DFT results

According to DFT (r2SCAN), the Sr-Rh-Cd compound Sr2RhCd (space group Fm-3m, no. 225) has a crystallographic density D_x of 5.94 g/cc, an energy relative to competing phases of 166 meV atom⁻¹, a cohesive energy of 2.68 eV per atom and a N(E_F) of 0.63 per eV per atom.